DFT results

| Compound | Symmetry | Functional | Result |
|---|---|---|---|
| HfSiO4 | I41md | DFT (LDA) | volume of the conventional unit cell (24 atoms) 238.1 Å³ |
| C3H3MnNaO6 | P213 | r2SCAN+U+rVV10 | volume of the unit cell (Z = 4) 744.8 Å³; volume per atom 13.30 Å³ |
| Tl2AgGa3Al4S12 | P21 | DFT (r2SCAN) | unit cell volume (Z = 2) 1034 Å³ |
| cubic lead(II) zirconate | - | B3LYP | unit-cell volume 73.40 Å³; number of formula units Z 1 |
| ScGa4 | Imma | DFT (r2SCAN) | unit cell volume 343.0 Å³; number of atoms in the cell 20 |
| PdRh₂Zn | I-4m2, no. 119 | DFT (LDA) | unit cell volume (8 atoms) 106.7 Å³ |
| ordered PbHf₀.₅Ti₀.₅O₃ | Amm2, no. 38 | DFT (r2SCAN) | volume of the unit cell (20 atoms) 266.7 Å³ |
| ZrPt | Pm-3m | DFT (PBEsol) | volume of the unit cell (2 atoms) 36.41 Å³; volume per atom 18.21 Å³ |
| CaMgF₄ | P4/mmm, no. 123 | hybrid DFT (HSE06) | unit cell volume 71.00 Å³; number of formula units Z 1 |
| CaMnAlF7 | P2/m | r2SCAN+U | unit cell volume 145.2 Å³; number of atoms in the cell 10 |
| ordered Zn₀.₅Hg₀.₅Se₀.₅S₀.₂₅Te₀.₂₅ | Pm, no. 6 | Stillinger-Weber (force field) | unit cell volume 207.4 Å³; number of atoms in the cell 8 |
| φ-AgIn₂ | - | DFT (PBEsol) | cell volume (12 atoms) 261.0 Å³ |
| Nb₈W₂Mo | C2/m, no. 12 | DFT (PBEsol) | cell volume 370.9 Å³; number of formula units Z 2 |
| cotunnite-type calcium difluoride | - | N12 | volume of the conventional unit cell (12 atoms) 145.5 Å³ |
| SrLa2Ni | R3m | DFT (r2SCAN) | unit cell volume (hexagonal axes) 455.0 Å³; number of atoms in the cell 12 |
| aluminium monosulfide | Pnnm, no. 58 | DFT (r2SCAN) | unit cell volume 570.5 Å³; number of formula units Z 12 |